With DFT-PBEsol, we obtain for Ni8Cu [I4/mmm] a bulk modulus B of 223 GPa.
Calculations on the point defect O_i in CaAg2O4 [I4_1/a] with DD-RSH-CAM yield a (0/+1) level relative to the valence band maximum of 1.16 eV and a (0/+1) level's depth below the conduction band minimum of 1.81 eV.
With DFT-r2SCAN, we obtain for Ag4Zn2Al3 [C2/m] a C44 of 19.7 GPa, a C55 of 40.5 GPa, a C66 of 34.3 GPa, a C15 of 4.8 GPa, a C25 of -5.4 GPa and a C35 of 2.9 GPa.
With DFT-r2SCAN, we obtain for Ba3LaH9 [P3m1] an elastic shear modulus of 21 GPa and a modulus of elasticity of 52 GPa.
With HSE06+D3, we obtain for CsCl-type NH4Cl [P-43m] a unit-cell edge length a of 3.808 Å.
Calculations on FrEuCl3 [I4/mcm] with r2SCAN+rVV10 yield a NV (300 K) of 1.3e+21 cm^-3 and an energy separation to the next valence band of the same spin of 0.00 eV.
With r2SCAN+rVV10, we obtain for Nb2WSe6 [C2/m] an average Bader charge of Nb of 1.61 e, an average Bader charge of W of 0.97 e and an average Bader charge of Se of -0.70 e.
With DFT-r2SCAN, we obtain for CaBi(BF4)F6 [P21/c] a size of the Bi NMR quadrupolar coupling CQ of 129 MHz, a max. NQR freq. (Bi) of 21.3 MHz, a zz component of the B electric-field-gradient tensor in its principal axis system of -0.097 ×10²¹ V/m², a B quadrupolar asymmetry parameter ηQ of 0.93, a size of the B NMR quadrupolar coupling CQ of 0.096 MHz and a max. NQR freq. (B) of 0.054 MHz.
Calculations on the Ti(10-10)–1L-α-In2Se3 (octahedral In down) interface with r2SCAN+rVV10 with HSE06 band edges (remark: the sheet didn't stay whole; this method failed a lab check: a barrier's change between two contacts, against spectra) yield an n-SBH of -0.284 eV and a p-SBH of 1.82 eV.
With DFT-r2SCAN, we obtain for MnCoB [Pmma] a resistivity–mean free path product along the worst axis of 21.9 ×10⁻¹⁶ Ω m² and a spin polarization of the current of 57 %.
Calculations on ScTaNi2Pt4 [Pmm2] with DFT-r2SCAN yield an elastic shear modulus of 81.9 GPa, a modulus of elasticity of 218 GPa, a Poisson's coefficient ν of 0.33, a density of 15.9 g/cm3, a bulk modulus of 218 GPa and an elastic anisotropy (universal index) of 0.22.
Calculations on Ti3P-type Nb3Si [P42/n] with DFT-r2SCAN yield a σ_abs/V for a small spherical nanoparticle in water at λ = 400–700 nm of 12 μm²/μm³ and a σ_abs/V for a small spherical nanoparticle in water at λ = 700–1350 nm of 4.0 μm²/μm³.
With DFT-r2SCAN, we obtain for Y2VIr3 [R-3m] a ΔEf of -0.89 eV/atom.
Calculations on Pd5AgSi [P4/mmm] with DFT-r2SCAN yield a mean atomic volume of 15.4 Å3/atom.
With r2SCAN with HSE06 band edges, we obtain for the point defect S_Zn in MgZn2S3 [Imm2] a ZPL for capture of a valence-band hole (initial charge state -1) of 1.97 eV, a reorganisation energy λ for hole capture by a centre of charge -1 of 0.78 eV, a mean phonon energy of the q → q + 1 hole-capture transition with q = -1 of 20 meV, a HR factor S, lower limit (h⁺ capture, charge state -1) of 39.3, a classical barrier for nonradiative hole capture in charge state -1 of 0.46 eV and a luminescence peak if a centre of charge -1 captures a hole radiatively of 1.19 eV.
With r2SCAN+rVV10, we obtain for KC7Bi3 [P6/m] a mean atomic volume of 18.9 Å3/atom.
Calculations on amorphous Si43C36H21 at 2.448 g/cm³ with r2SCAN+rVV10 (remark: a learned potential made the glass) yield an electronic dielectric constant εel of 6.88 and an εs of 11.3.
With DFT-r2SCAN, we obtain for amorphous Fe74Zr13Si7Co6 (remark: a learned potential made the glass) a density of 7.349 g/cm3, an average CN of 12.55, an avg. bond length of 2.657 Å and a formation energy E_f of -0.008 eV/atom.
Calculations on RbLiThO3 [Cmcm] with DFT-r2SCAN yield a zz component of the Rb electric-field-gradient tensor in its principal axis system of 3.30 ×10²¹ V/m², a Rb quadrupolar asymmetry parameter ηQ of 0.25, a size of the Rb NMR quadrupolar coupling CQ of 10.7 MHz, a max. NQR freq. (Rb) of 5.39 MHz, a zz component of the Li electric-field-gradient tensor in its principal axis system of -0.174 ×10²¹ V/m² and a Li quadrupolar asymmetry parameter ηQ of 0.50.
With r2SCAN+rVV10, we obtain for InSb [Pa-3] a bulk modulus B of 46 GPa. Experiment gives InSb (zincblende, F-43m) a bulk modulus of 47.4 GPa.
With DFT-r2SCAN, we obtain for Sr2PtAuN [P4/mmm] a Pt–N nearest-neighbor distance of 1.92 Å, a Sr–N nearest-neighbor distance of 2.69 Å and a Sr–Au nearest-neighbor distance of 3.31 Å.
With r2SCAN+rVV10, we obtain for Pd2Si(11-21) on Cr2AlC(0001) a separation work of 4.31 J m-2, a shortest nearest-neighbor distance across the interface of 2.38 Å and a ΔΦ (Pd2Si relative to Cr2AlC) of 0.34 eV.
With DFT-r2SCAN, we obtain for ZrRuPtIn [I-4m2] a resistivity–mean free path product along the worst axis of 97.9 ×10⁻¹⁶ Ω m².
Calculations on Ti2V11 [R-3m] with DFT-r2SCAN yield a 3d orbital population per Ti atom (occupied states) of 2.9, an occupied Ti 3d band centre relative to EF of -1.00 eV, a 3d orbital population per V atom (occupied states) of 4.0 and an occupied V 3d band centre relative to EF of -1.27 eV.
With DFT-HSE06, we obtain for V2Al [Cmcm] (+1% equibiaxial strain in (010)) a min. optical phonon freq. at Γ (imag. as negative) of -133.2 1/cm.
Calculations on RhIrO4 [I41md] with DFT-r2SCAN (remark: metallic, and in good metals electrons carry most of the heat) yield a K/G of 2.64, a vl of 6.67 km/s, a sound velocity vT (shear mode) of 3.35 km/s, a mean sound speed of 3.76 km/s, a ΘD of 511 K and a minimum phonon thermal conductivity of 1.6 W/m-K.
Calculations on pyroxmangite (MnSiO3) [P-1] with r2SCAN+U yield a hole mass 6° off the a-axis of 3.2 m_0 and a mh* (7° from b*) of 32 m_0.
Calculations on Pu3Sn [P4mm] with HSE12s yield an electronic density of states near the Fermi level (within about 0.4 eV) of 0.583 states/eV per atom and a largest local magnetic moment (spin contribution) of 5.187 μ_B.
Calculations on MnCN2 [P6_3/mmc] (in the unit cell of CoCN2) with DFT-r2SCAN yield an electronic density of states near the Fermi level (within about 0.2 eV) of 0.398 states/eV per atom, a spin polarization near the Fermi level of 26.99 %, a C11 of -201.5 GPa, a C12 of -280.5 GPa, a C13 of -70.61 GPa and a C33 of 507.2 GPa.
Calculations on Mn2PtO6 [Pnnm] with r2SCAN+U yield a highest magnetic moment on any atom of 2.54 μ_B, a magnetisation μ0M of 0.00 T and a lowest energy among non-FM spin configurations, referenced to FM of -25 meV per magnetic atom.
With SCAN, we obtain for alpha-quartz-type GaAsO4 a ΔEf of -1.62 eV/atom. When it is measured, the formation enthalpy is -240.6 kcal/mol, or -1.739 eV/atom (298 K).
Calculations on Sb3Se4 [C2/m] with r2SCAN+rVV10, from the Fermi surface yield an average plasma frequency ωp of 2.24 eV.